Ga3P2Sb (space group I-4m2, tetragonal) | LDA | unit cell volume: 265.0 Å³ | number of formula units Z: 2
C8H8N6NiS2 (space group P2_1/c, monoclinic) | r2SCAN+rVV10 | volume of the unit cell: 546.5 Å³ | number of formula units Z: 2
RhRu3 (space group P-6m2, hexagonal) | SevenNet-0 (machine-learned potential) | conventional cell volume (4 atoms): 56.13 Å³
HfNbGe (space group P6_3/mmc, hexagonal) | r²SCAN | unit cell volume: 106.6 Å³ | number of atoms in the cell: 6
Ag8Ga7BO16 (space group C2/m, monoclinic) | r2SCANh | volume of the unit cell (Z = 2): 732.2 Å³
KAlTi2O6 (space group Amm2, orthorhombic) | GGA-PBEsol | cell volume V (20 atoms): 319.0 Å³ | volume per atom: 15.95 Å³
ordered Mg1.5Zn0.5Cu (space group Cmmm, orthorhombic) | r²SCAN | cell volume (12 atoms): 189.3 Å³ | volume per atom: 15.78 Å³
Sr2GaSbP (space group P2_1/m, monoclinic) | GGA-PBEsol | cell volume (Z = 2): 291.4 Å³
La2Sc2Ge2N (space group I4/mmm) | r²SCAN | volume of the conventional unit cell: 310.5 Å³ | number of atoms in the cell: 14 | volume per atom: 22.18 Å³
glaserite-type Rb3Lu(PO4)2 | r²SCAN | cell volume: 223.0 Å³ | number of formula units Z: 1 | volume per atom: 15.93 Å³
ZrTa4C5 (space group I4/mmm) | PET-OMAD-S (machine-learned potential) | volume of the conventional unit cell: 224.7 Å³ | number of formula units Z: 2
V5Pd (space group Cmmm) | MS-PBEl | cell volume V (Z = 2): 162.0 Å³ | volume per atom: 13.50 Å³
Ca2BiTaO6 (space group P2_1, monoclinic) | r²SCAN | unit cell volume (20 atoms): 270.2 Å³
RhPtCu2 (space group R3m) | r²SCAN | volume of the conventional unit cell (hexagonal axes): 159.2 Å³ | number of formula units Z: 3
C14 YOs2 | optB88-vdW | conventional cell volume (Z = 4): 216.2 Å³
Zr2Ni15Zn2 (space group R-3m, rhombohedral) | r²SCAN | volume of the conventional unit cell (hexagonal axes): 682.9 Å³ | number of formula units Z: 3